formula & symmetry & system & functional & E_vac − E_CBM [eV] \\
\hline
ordered Mg0.25Hg0.75Se & P-43m & (1 1 0) surface, outermost layer MgHgSe2, subsurface Hg2Se2, from the bulk band edges & hybrid DFT (HSE06) & 5.21 \\
chalcopyrite BeSnAs2 & I-42d & (101) surface, ending in half a plane of As over Sn, from the bulk band edges & DFT (r2SCAN) & 3.76 \\
Ag2In2S3Se & C2 & (1 1 0) surface, outermost layer Se, subsurface In, from the bulk band edges & r²SCAN+rVV10 & 5.02 \\
NiSnTh & F-43m & (1 1 1) surface, outermost layer Sn, subsurface Ni, from the bulk band edges & hybrid DFT (HSE06) & 4.09 \\
BaMgBiF & P4/nmm & (100) surface, 13.9 Å film & DFT-PBEsol & 2.43 \\
S4SiSnSr & P21/m & (0 0 1) surface, outermost layer Sn, subsurface S, from the bulk band edges & hybrid DFT (HSE06) & 3.61 \\
AgInSeTe & Cc & (1 1 0) surface, outermost layer Se, subsurface In, Se and In, from the bulk band edges & hybrid DFT (HSE06) & 4.93 \\
ThTi2O6 & C2/c & (110) surface, ending in O over O and ThTiO, from the bulk band edges & DFT (r2SCAN) & 3.14 \\
tolbachite (Cl2Cu) & - & two-dimensional (2D) nanosheet, 3 ML & DFT (LDA) & 6.58 \\
ordered Cd0.6Zn0.4S & - & (100) thin film, t_film ≈ 8 Å, surface ∥ parent {110}_cubic, outermost S → Te & sX-LDA & 3.80 \\
Ag2CuN4O12 & P-1 & (0 0 1) surface, outermost layer O (out of NO), subsurface O (out of NO), half a layer of O, N (out of NO), N, 2 O, Ag, Cu, Ag, 2 O, N, NO, 4 O, NO, O, NO and O, from the bulk band edges & DFT (r2SCAN) & 6.21 \\
NiO4S & Cmcm & (1 1 2) surface, outermost layer O, subsurface O, from the bulk band edges & r²SCAN+U & 4.58 \\